Computed values

| formula | space group | case | theory | result |
|---|---|---|---|---|
| tetragonal HfInS | P4/nmm, #129 | - | PBEsol | energy of formation -0.77 eV/atom |
| columbite-type NiV2O6 | Pbcn | (110) surface, ending in VO over O, from the bulk band edges | r2SCAN+U | surface ionization energy 8.42 eV |
| orthorhombic V4C2P | Cmcm, #63 | - | r²SCAN | interband ε2 (3 eV) 14; interband ε2 (5 eV) 11 |
| RbHB2P2O9 | P21/c | - | r²SCAN | computed least direct gap 6.63 eV |
| rock-salt KH | - | (110) slab | r²SCAN | surface energy 0.27 J/m2 |
| CaRhP | I41md | - | r²SCAN | shear modulus 39.6 GPa; Young's modulus 106 GPa; Poisson ratio 0.34; density 5.06 g/cm³; hydrostatic bulk modulus 105 GPa; universal anisotropy index 0.16 |
| Fe2Pd5Cu | I4/mmm | - | r²SCAN | volume 14.0 Å³/atom |
| tetragonal Nb2CoIrNi8 | P-4m2, #115 | -1.6% [100] uniaxial strain | PBEsol | net moment 0.24 μB/atom |